## C20H14CdN16S2 (space group P-1)
r2SCAN+rVV10 results
hole effective mass at 15° from [011]: 18 m_e
hole effective mass at 9° from [01−1]: 36 m_e

## CdLaAu2Zn2 (space group P-3m1)
mBEEF results
near-Fermi-level density of states (DOS, window half-width ≈ 0.2 eV): 0.499 states/eV per atom

## YV2Ir2 (space group I4/mmm)
r2SCAN results
bare conduction-electron plasma energy E_p: 3.38 eV
unscreened plasma energy (minimum over polarisation directions): 2.47 eV
energy of the lowest plasmon mode: 13.41 eV
solar absorptance at zero transmittance: 46 %
luminous transmittance T_lum for a 10 nm thin film: 24 %
spectral width of the indefinite-permittivity range: 0.00 eV

## RbCo2ScBr8 (space group C2/m)
r2SCAN+U+rVV10 shifted to the HSE06 gap results
zero-frequency electronic refractive index: 1.86
electronic dielectric constant: 3.47
real refractive index (589 nm): 1.92
Δn (long-wavelength limit): 0.035
optical anisotropy Δn (589 nm): 0.040
V_d: 20

## Sc2Se (space group P-3m1), neutral point defect Va_Se, 27-atom cell
r2SCAN+SOC results
near-Fermi-level density of states (DOS, window half-width ≈ 0.4 eV): 1.145 states/eV per atom

## ZrTe (space group P4/nmm)
r2SCAN+rVV10 results
reflection dip wavelength λ_dip: 420 nm
dip reflectance: 34 %

## Zr5Sb3S (space group P6_3/mcm), at 600 K
r2SCAN results
third-order force as a percentage of the second-order force for classical thermal displacements: 21
Γ_4ph as a percentage of Γ_total for heat-carrying phonons: 17
Wigner coherence term as a percentage of total κ_L: 17

## CaAl2C2 (space group P-3m1)
DD-r2SCANH results
theoretical band gap E_g: 1.81 eV

## TaV4Ru5 (space group P4/mmm)
r2SCAN results
density of states at the Fermi energy including spin-orbit interaction: 0.90 per eV per atom
SOC-corrected cohesive energy: 5.98 eV per atom

## InAl2BN4 (space group P-42m), at 7.5 GPa
PBEsol results
remark: without LO-TO splitting
highest optical phonon frequency at Γ: 758 cm⁻¹

## Pd(IO3)2 (space group Pbca)
HSE06 results
formation energy per atom: -0.21 eV per atom

## BaCrP2O7 (space group P-1)
r2SCAN+U results
E above hull: 1 meV atom⁻¹
ρ_calc: 4.15 g/cm3

## CoF3 (space group I4/mcm)
r2SCAN+U results
largest magnetic moment from the spin density integrated over an atomic sphere: 3.09 μ_B
ΔE (lowest non-altermagnetic order minus lowest altermagnetic order): -32 meV per magnetic atom
measured: CoF3 (R-3c): ordered moment = 4.4 μB (for Co, 4.2 K)

## AuScTe2 (space group P2_1/c)
HSE06 results
theoretical single-layer band gap: 1.35 eV

## Ca3GaO (space group Pm-3m)
AM05 results
mean atomic volume: 21.4 Å³ per atom

## CuAuGa2O4 (space group P-6m2), point defect O_i
r2SCAN with HSE06 band edges results
remark: further charges may be stable
unpaired-electron count n_unp at a net charge of 0: 2

## Na3Sc2UTe6 (space group C2/m)
r2SCAN+rVV10 results
E above hull: 10 meV atom⁻¹
crystal binding energy relative to isolated atoms: 4.05 eV per atom
ρ_calc: 5.37 g/cm3
formation energy with SOC: -1.299 eV per atom

## NiAm6Si2S14 (space group P3)
r2SCAN results
modulus of the Ni atomic spin moment with SO coupling: 1.37 μ_B
modulus of the Am atomic spin moment with SO coupling: 5.64 μ_B
total spin magnetization with SOC: 33.04 μB per formula unit

## Pd3(AsO4)2 (space group P-1)
r2SCAN results
mean onsite force constant of the palladium atoms: 330 N/m
mean onsite force constant of the arsenic atoms: 683 N/m
mean onsite force constant of the oxygen atoms: 267 N/m

## Sn4SI6 (space group C2/m), (20-3) surface plane
r2SCAN+rVV10 results
surface energy σ: 0.21 J m-2

## Mo(110) (Im-3m) on top of Ag2BaSnSe4(100) (I222)
r2SCAN+rVV10 with HSE06 band edges results
remark: this method failed a lab check: a barrier's change between two metals on one substrate
n-type SBH: 0.98 eV
p-type SBH: -0.10 eV

## ZnCd3As8 (space group P-3m1)
PBEsol results
compression modulus: 56 GPa

## Co3Pd3Pt2 (space group Cmmm)
r2SCAN results
PDOS(E_F) of cobalt 3d orbitals per eV per atom of Co: 0.64
PDOS(E_F) of palladium 4d orbitals per eV per atom of Pd: 0.37
PDOS(E_F) of platinum 5d orbitals per eV per atom of Pt: 0.44

## Y2MgIn3 (space group Fmmm)
r2SCAN results
reflectivity for light of wavelength 450 nm: 52 %
reflectivity for light of wavelength 550 nm: 56 %
reflectivity for light of wavelength 633 nm: 53 %
reflectivity for light of wavelength 650 nm: 53 %